First-principles data

We ran r2SCAN on Na$_{2}$IrO$_{3}$ (space group #12) and found that its spin moment of Ir is 0.45 μB. In experiments on it, the ordered moment is 0.22 μB (for Ir, zigzag order, neutron diffraction).